Computed values

* PaFe3B (space group Pm-3m): DFT (r2SCAN) states at the Fermi level 0.28 per eV per atom
* Al4NAs3 (space group Amm2), +0.5% biaxial strain in the (001) plane: DFT (r2SCAN) (remark: doubtful: the average over energy may be far from the value at the Fermi level itself, and can even change the other way) density of states within about 0.2 eV of the Fermi level 0.077 states/eV per atom
* 1T-titanium disulfide, O(S), growth conditions giving the lowest defect formation energy: r2SCAN+rVV10 with HSE06 band edges formation energy with Fermi level in mid gap 0.46 eV
* tetragonal Ru2Ge3, pressurized to 6 GPa: PET-MAD-S 1.6 (machine-learned potential) lowest optical phonon at the zone centre (negative if imaginary) 20.20 cm⁻¹
* TlAlGeSiO6 (space group I4_1/a): DFT (r2SCAN) theoretical band gap 4.98 eV
* theta-alumina, F(O)-Hf(Al): PBE0 transition level above valence band (+2/0) 5.23 eV, transition level above valence band (0/-1) 5.73 eV, transition level above valence band (-1/-2) 6.47 eV
* InP2O4Br (space group P4/mmm): r2SCAN+D4 volume 12.9 Å³ per atom
* RbNa2Bi (space group Pmmn): r2SCAN+rVV10 nearest neighbours (Na–Bi) 3.21 Å, nearest neighbours (Rb–Na) 3.84 Å